DFT-HSE06 gives La2YMn4Sn4 in Immm, No. 71 (remark: not the ground state) a magnetic moment per formula unit of 16.93 μB. DFT (LDA) predicts that LiMnS<sub>2</sub> in C2/m, no. 12 (remark: not the ground state) has a magnetic moment per formula unit of 0.00 μB. DFT-r2SCAN gives KZnScSeS<sub>2</sub> in Cmc2<sub>1</sub>, no. 36 a magnetic moment per formula unit of 0.00 μB. DFT-HSE06 gives Ra<sub>2</sub>PbF<sub>6</sub> in Imm2, no. 44 a magnetic moment per formula unit of 0.00 μB. r2SCAN+rVV10 gives Ti<sub>4</sub>ZnBi<sub>2</sub> in I4/mcm, no. 140 a magnetic moment per formula unit of 4.82 μB. r2SCANh gives Gd<sub>6</sub>UO<sub>12</sub> in R-3, no. 148 (remark: other calculations of this phase find no net moment) a magnetic moment per formula unit of 42.00 μB. DFT-PBEsol gives TaRuCoGa in P-42m (remark: another spin order may be lower) a magnetic moment per formula unit of 0.79 μB. DFT-r2SCAN gives Zr<sub>5</sub>CuCd<sub>4</sub> in P4/n, no. 85 a magnetic moment per formula unit of 0.00 μB. r2SCAN+U+rVV10 predicts that TiCF<sub>7</sub> in P2, no. 3 has a magnetic moment per formula unit of 0.00 μB. DFT-r2SCAN predicts that NbGe<sub>2</sub> in Fddd, no. 70 has a magnetic moment per formula unit of 0.00 μB. DFT-r2SCAN gives AlMoO<sub>3</sub> in R-3, no. 148 a magnetic moment per formula unit of 0.00 μB. r2SCAN+rVV10 predicts that TlHoSe2 in R-3m (remark: 4f moments left out) has a magnetic moment per formula unit of 0.00 μB. HSE06+D3 predicts that GaSeCl in P3m1, no. 156 has a magnetic moment per formula unit of 0.00 μB. DFT-HSE06 gives SiSe in P6<sub>3</sub>mc, no. 186 a magnetic moment per formula unit of 0.00 μB. r2SCAN+rVV10 gives CsFeZrTe3 in Cmcm a magnetic moment per formula unit of 0.00 μB. DFT-r2SCAN gives NaTi<sub>2</sub>W<sub>7</sub>Si<sub>18</sub>N<sub>36</sub> in P-6m2, no. 187 a magnetic moment per formula unit of 1.00 μB. DFT-PBE gives CaY in Pm-3m a magnetic moment per formula unit of 0.00 μB. DFT-r2SCAN gives Nb<sub>3</sub>V in Fm-3m, no. 225 a magnetic moment per formula unit of 0.00 μB. r2SCAN+U predicts that Bi<sub>2</sub>FeTiO<sub>6</sub> in P2<sub>1</sub>/c, no. 14 has a magnetic moment per formula unit of 0.00 μB. r2SCAN+rVV10 predicts that C12H8Br2CuN4Se2 in P-1 has a magnetic moment per formula unit of 0.00 μB. r2SCAN+rVV10 gives La<sub>3</sub>C<sub>2</sub>N<sub>2</sub> in C2/m, no. 12 a magnetic moment per formula unit of 0.00 μB. DFT-r2SCAN predicts that Ti<sub>2</sub>W<sub>7</sub>N<sub>10</sub> in Pm, no. 6 has a magnetic moment per formula unit of 0.00 μB. r2SCAN+rVV10 gives Mg<sub>2</sub>ZnBeTe<sub>4</sub> in I-4, no. 82 a magnetic moment per formula unit of 0.00 μB. mBEEF predicts that Cr<sub>2</sub>Pd<sub>3</sub>Pt<sub>5</sub> in Pm, no. 6 (remark: not the ground state) has a magnetic moment per formula unit of 6.17 μB.